We ran r²SCAN+U on GaVF<sub>6</sub> (R-3) and found that its one-dimensional rms displacement of Ga atoms at 298 K is 0.073 Å, its one-dimensional rms displacement of V atoms at 298 K is 0.071 Å and its one-dimensional rms displacement of F atoms at 298 K is 0.102 Å.
We ran r2SCAN on Y6As5P (C2/m) and found that its lightness (L*) is 66, its a* (CIELAB colour) is 1, its color parameter b* is 0.00 and its C* value in CIELAB color space is 2.